Sc5Co2In4 (Pbam) by DFT-r2SCAN => net moment 0.00 μB per atom
AgCuIn2 (Amm2) by DFT-r2SCAN => density of states within about 0.2 eV of the Fermi level 0.278 states/eV per atom, Drude plasma energy (mean over directions) 7.900 eV, resistivity times mean free path, ρλ (mean over directions) 10.15 10⁻¹⁶ Ω m²
RbMoF4 (No. 14) by DFT-HSE06 => calculated least direct gap 3.71 eV
CuWO3F2 (No. 11), at 8 GPa by PET-OMat-S (machine-learned potential) => volume 12.3 Å³ per atom
Ca2NiCu3Sn4 (P-4m2) by DFT-r2SCAN => electrons per atom (filled shells, Sn 5p) 3.3, band centre from the Fermi level (filled shells, Sn 5p) -2.93 eV
V4InZnC2 (No. 187) by DFT-PBEsol => elastic constant C33 290.7 GPa, elastic constant C44 116.0 GPa, Poisson's ratio (Hill average) 0.218, longitudinal speed of sound in a polycrystal 6.943 km/s, transverse speed of sound in a polycrystal 4.168 km/s, elastic Debye temperature 594.7 K
OsP2(101) (Pnnm) on a CaMg2As2(10-11) (P-3m1) substrate by r2SCAN+rVV10 with HSE06 band edges => valence offset (film less substrate) 0.0500 eV, conduction offset (film less substrate) -0.416 eV
SrCuZn2Ga (No. 44) by OFR2 => volume 18.9 Å³ per atom
LaZn2Al3 (C2/m) by DFT-r2SCAN => interband ε2 (0.5 eV) 98, interband ε2 (0.75 eV) 61, interband ε2 (1 eV) 50, interband ε2 (1.25 eV) 45, interband ε2 (1.5 eV) 39, interband ε2 (2 eV) 30
Ag2ZnSiS4 (Pc), (011) surface, ending in half a plane of Ag over S, from the bulk band edges by DFT-r2SCAN => surface ionization energy 6.14 eV
melilite-type Ba2MgSi2O7 by DFT-r2SCAN (remark: signs depend on the cell's orientation) => electrons' part of the Pockels coefficient (r41) 0.08 pm/V, electrons' part of the Pockels coefficient (r63) 0.08 pm/V
NaCuSe (No. 129) by r2SCAN + spin-orbit coupling (remark: The undoped crystal's own electrons and holes change the coefficient by 10 μV/K or more up to 10¹⁸ per cm³ at 600 K and up to 10¹⁹ at 900 K, and the second set's often at heavier doping and lower temperature too. Those values, of which some even have their sign reversed, hang on the gap, and on giving electrons and holes the same relaxation time. r2SCAN usually makes a gap too narrow. HSE06 gives these bands a gap of 1.16 eV) => undoped conductivity over relaxation time (300 K) 5.4e-05 ×10¹⁸ per Ω m s, undoped conductivity over relaxation time (600 K) 0.030 ×10¹⁸ per Ω m s, undoped conductivity over relaxation time (900 K) 0.32 ×10¹⁸ per Ω m s
La2Pd3Ga4Sn (No. 115) by DFT-r2SCAN => reflectance (450 nm) 51 %, reflectance (550 nm) 54 %, reflectance (633 nm) 56 %, reflectance (650 nm) 57 %
K3AsS3 (No. 198) by r2SCAN+rVV10 => mean on site force constant (K) 35 N/m, mean on site force constant (As) 189 N/m, mean on site force constant (S) 91 N/m
AlB2 (No. 191), -1.2% uniaxial strain along [11-20] by MACE-MPA-0 (machine-learned potential) => lowest optical phonon at the zone centre (negative if imaginary) 239.2 cm⁻¹
FeNi2Zn (No. 123) by r2SCAN + spin-orbit coupling => orbital moments (spins along c, Ni) 0.031 μB, orbital moments (spins along a, Ni) 0.030 μB
Hg2SO4 (No. 13) by PET-MAD (a learned potential that was trained on r2SCAN), at its own relaxed structure and not DFT's => energy of formation -1.05 eV per atom [experiment: formation enthalpy = -741.99 kJ/mol (298 K)]
Os(0001) coating on YVO4(110) by r2SCAN+rVV10 with HSE06 band edges => electron barrier 0.64 eV
ZrTiCu (No. 129), silver dopant on a titanium site, 1 in 8 by PET-OMat-S (machine-learned potential) => substitution energy 1.01 eV
RbTbZnTe3 (No. 63), at 300 K by r2SCAN+rVV10 => cubic forces at classical thermal displacements percent of harmonic 22, four phonon percent of heat carrying phonons scattering 12, tunnelling percent of conductivity 8
KLiGeO3 (No. 63) by DFT-r2SCAN => electron density of states mass 0.50 m_e, effective density of conduction states at 300 K 9e+18 per cm³, distance to the next conduction band 1.74 eV, hole mass 2.8 m_e, hole density of states mass 7.4 m_e, effective density of valence states at 300 K 5e+20 per cm³
In2AlGaS4 (Cm) by OFR2 => hole mass (harmonic mean over directions) 0.496 m_e, energy of mixing from InAlS2 and InGaS2 in the Ima2 structure 1.803 meV/atom
CdZn4O5 (No. 119) by GW (G0W0 from r2SCAN) => quasiparticle weight at valence top 0.73, quasiparticle weight at conduction bottom 0.79
pyrochlore Lu2Ge2O7 by DFT-r2SCAN => nearest neighbours (Ge–O) 1.90 Å, nearest neighbours (Lu–O) 2.12 Å
Sr2CuO3 (Immm), +2% uniaxial strain along [001] by rev-vdW-DF2 => density of states within about 0.2 eV of the Fermi level 0.129 states/eV per atom, energy relative to the unstrained cell 2.882 meV/atom, uniaxial stress, positive in tension 3.247 GPa
monoclinic HfO2 (No. 14), hafnium-site vacancy paired with a tungsten dopant on a hafnium site by DFT-HSE06 (remark: W_Hf–v_Hf can rearrange into a lower defect) => net spin moment (charge -2) 0 μB, net spin moment (charge -3) 1 μB
BaTiF6 (No. 166), aluminum dopant on a titanium site by r2SCAN with HSE06 band edges (remark: further charges may be stable) => transition level above valence band (0/-1) 2.80 eV, transition level below conduction band (0/-1) 3.91 eV
Zr3TiSn (No. 14) by DFT-r2SCAN => largest spin moment within a sphere 0.92 μB, best other order less best altermagnet -39 meV per magnetic atom
C11H13BrO (P21) by r2SCAN+rVV10 => mean Bader basin volume (C) 10.4 Å³, mean Bader basin volume (H) 6.3 Å³, mean Bader basin volume (O) 15.1 Å³, mean Bader basin volume (Br) 36.9 Å³
In0.25Ga0.75N/GaN on GaN(0001) by HSE06 + spin-orbit coupling => electron barrier from the first layer into the second 0.656 eV, calculated first layer's gap 2.295 eV, calculated second layer's gap 3.223 eV
YbPa3O8 (No. 221) by DFT-HSE06 => calculated gap of one spin 5.03 eV
TiCo6P4 (No. 187) by DFT-r2SCAN => density 7.16 g/cm³, energy above competing phases 32 meV/atom, cohesive energy 4.86 eV/atom, states at Fermi level 0.32 per eV per atom